Simulation summary

1. tetragonal Hf3Zn2In (P4/mmm, No. 123): DFT-LDA formation enthalpy -0.2 eV atom⁻¹